Calculated properties

cerium carbonate fluoride in P-62m was studied in DFT (r2SCAN), where its ΔEf equals -2.87 eV/atom.

wurtzite indium(III) antimonide was studied in HSE06+D3, where its ΔEf equals -0.11 eV/atom. When InSb (F-43m) is measured, the formation enthalpy is -30.5 kJ/mol (298.15 K).